DFT results

Formula & Space group & Case & Theory & Remark & Result \\
\hline
Mg3HgS4 & P-43m & Hg vacancy, in the growth that favours it most & r2SCAN with HSE06 band edges & further charges may be stable & formation energy with Fermi level at valence band top (charge +4) 0.98 eV; formation energy with Fermi level at valence band top (charge +3) 0.95 eV; formation energy with Fermi level at valence band top (charge +2) 1.14 eV; formation energy with Fermi level at valence band top (charge 0) 3.25 eV; formation energy with Fermi level at valence band top (charge -1) 3.88 eV; formation energy with Fermi level at valence band top (charge -2) 5.75 eV \\
Sr2CaBN3 & P4/mmm & La on Sr's site, in the growth that favours it most & r2SCAN with HSE06 band edges & - & formation energy with Fermi level at valence band top (charge +1) -0.85 eV; formation energy with Fermi level at valence band top (charge 0) 0.84 eV \\
AgCdAlTe$_3$ & Cm & silver vacancy defect, in the growth that favours it most & r2SCAN+rVV10 with HSE06 band edges & - & formation energy with Fermi level at valence band top (charge +1) 1.22 eV; formation energy with Fermi level at valence band top (charge 0) 0.51 eV; formation energy with Fermi level at valence band top (charge -1) 0.59 eV \\
CaGeO$_3$ (calcium metagermanate) & P-1 & native oxygen interstitial, in the growth that favours it most & r2SCAN with HSE06 band edges & - & formation energy with Fermi level at valence band top (charge +2) 1.40 eV; formation energy with Fermi level at valence band top (charge +1) 1.05 eV; formation energy with Fermi level at valence band top (charge 0) 2.33 eV; formation energy with Fermi level at valence band top (charge -1) 5.56 eV; formation energy with Fermi level at valence band top (charge -2) 7.86 eV \\
Cd$_2$(SO$_4$)(OH)$_2$ & C2/c & native oxygen interstitial, in the growth that favours it most & r2SCAN with HSE06 band edges & - & formation energy with Fermi level at valence band top (charge +2) 1.79 eV; formation energy with Fermi level at valence band top (charge +1) 1.49 eV; formation energy with Fermi level at valence band top (charge 0) 2.74 eV; formation energy with Fermi level at valence band top (charge -1) 6.36 eV; formation energy with Fermi level at valence band top (charge -2) 9.03 eV \\
BaNbSbO6 & P-31c & interstitial H, in the growth that favours it most & r2SCAN with HSE06 band edges & further charges may be stable & formation energy with Fermi level at valence band top (charge +1) -2.53 eV; formation energy with Fermi level at valence band top (charge 0) 1.02 eV; formation energy with Fermi level at valence band top (charge -1) 5.33 eV \\
kermesite (antimony oxysulfide) & P-1 & antimony antisite on the sulfur site, site 2i at 0.49 0.31 0.2, in the growth that favours it most & r2SCAN+rVV10 with HSE06 band edges & - & formation energy with Fermi level at valence band top (charge -1) 2.10 eV \\
NbRhGe & F-43m & niobium vacancy defect, in the growth that favours it most & r2SCAN with HSE06 band edges & - & formation energy with Fermi level at valence band top (charge -3) 6.13 eV \\
Zn2OS & I-42d & S on Zn's site, in the growth that favours it most & r2SCAN with HSE06 band edges & further charges may be stable & formation energy with Fermi level at valence band top (charge +2) 1.15 eV; formation energy with Fermi level at valence band top (charge +1) 2.21 eV; formation energy with Fermi level at valence band top (charge 0) 3.23 eV \\
Si$_2$Se & Cmcm & substitutional sulfur impurity at the selenium site, in the growth that favours it most & r2SCAN+rVV10 with HSE06 band edges & - & formation energy with Fermi level at valence band top (charge 0) 0.17 eV \\
ScInTe3 & Cmc21 & interstitial In, in the growth that favours it most & r2SCAN+rVV10 with HSE06 band edges & further charges may be stable & formation energy with Fermi level at valence band top (charge +2) 0.55 eV; formation energy with Fermi level at valence band top (charge +1) 0.76 eV \\
antipolar orthorhombic zirconium(IV) oxide & - & substitutional nitrogen impurity at the oxygen site, site 8c at 0.0 0.02 0.74, in the growth that favours it most & r2SCAN with HSE06 band edges & further charges may be stable & formation energy with Fermi level at valence band top (charge +3) -2.49 eV; formation energy with Fermi level at valence band top (charge +2) -0.95 eV; formation energy with Fermi level at valence band top (charge +1) 0.77 eV; formation energy with Fermi level at valence band top (charge 0) 2.38 eV; formation energy with Fermi level at valence band top (charge -1) 4.07 eV \\
FeSe2 & Pa-3 & Fe vacancy, in the growth that favours it most & r2SCAN with HSE06 band edges & further charges may be stable & formation energy with Fermi level at valence band top (charge +4) -3.45 eV; formation energy with Fermi level at valence band top (charge +3) -2.65 eV; formation energy with Fermi level at valence band top (charge +2) -1.60 eV; formation energy with Fermi level at valence band top (charge +1) -0.43 eV; formation energy with Fermi level at valence band top (charge 0) 0.90 eV; formation energy with Fermi level at valence band top (charge -1) 2.34 eV \\
Bi$_2$Se$_2$S & R3m & substitutional nitrogen impurity at the sulfur site, in the growth that favours it most & r2SCAN+rVV10 with HSE06 band edges & - & formation energy with Fermi level at valence band top (charge +3) 2.17 eV; formation energy with Fermi level at valence band top (charge +2) 2.83 eV; formation energy with Fermi level at valence band top (charge +1) 3.40 eV; formation energy with Fermi level at valence band top (charge -1) 3.48 eV \\
MgZn$_2$O$_3$ & Imm2 & zinc vacancy defect, in the growth that favours it most & r2SCAN with HSE06 band edges & - & formation energy with Fermi level at valence band top (charge +2) 4.40 eV; formation energy with Fermi level at valence band top (charge -1) 5.45 eV; formation energy with Fermi level at valence band top (charge -2) 7.66 eV \\
Cu2BeSiSe4 & I-42m & N on Se's site, in the growth that favours it most & r2SCAN with HSE06 band edges & - & formation energy with Fermi level at valence band top (charge 0) 2.57 eV; formation energy with Fermi level at valence band top (charge -1) 2.65 eV \\